Calculated properties

At the r²SCAN level, KVO2(SO4) (P212121, no. 19) (remark: signs depend on the cell's orientation) shows a piezoelectric constant d14 of -3.5 pC/N, a piezoelectric constant d25 of -4.5 pC/N and a piezoelectric constant d36 of -5.0 pC/N.
According to r²SCAN+rVV10 and r²SCAN, AgCd2InS4 (Cm, no. 8) (remark: signs depend on the cell's orientation) has a piezoelectric constant d31 of 10.2 pC/N, a piezoelectric constant d32 of -1.4 pC/N, a piezoelectric constant d33 of -8.2 pC/N and a piezoelectric constant d35 of -0.6 pC/N.